Simulation summary

- Na2PtSe2 in Cmc2_1, no. 36: rev-vdW-DF2 volume of the unit cell 451.2 Å³, number of atoms in the cell 20
- pyrite-type tin dioxide in Pa-3, no. 205: MACE-MPA-0 (machine-learned potential) volume of the unit cell 137.2 Å³, number of formula units Z 4